When gallium molybdenum oxide (GaMoO2) (space group P2/c, monoclinic) is calculated with time-dependent r2SCAN, the main peak of electron energy loss by TDDFT is 26.0 eV.